Calculated properties

| formula | symmetry | theory | result |
|---|---|---|---|
| Cu4HfSi8Ti2Zr | I4mm, #107 | r²SCAN | cell volume V 461.5 Å³; number of formula units Z 2; volume per atom 14.42 Å³ |
| C9H3Br2NO2S | C2/c, #15 | r2SCAN+D4 | volume of the unit cell (144 atoms) 1966 Å³ |
| Pd3Se8Ta2 | Pbam, #55 | r²SCAN | volume of the unit cell (Z = 2) 612.0 Å³ |
| H6Li2Pt | Fm-3m, #225 | vdW-DF-C09 | unit cell volume 291.0 Å³; number of formula units Z 4; volume per atom 8.083 Å³ |